Task: estimate the DFT (r2SCAN) result for barium zinc oxysulfide (BaZnOS) (space group Cmcm, No. 63).
Answer: volume of the conventional unit cell (Z = 4) 312.5 Å³

Task: estimate the DFT-PBE result for PtNiSi (space group F-43m, No. 216).
Answer: cell volume 177.2 Å³ and number of atoms in the cell 12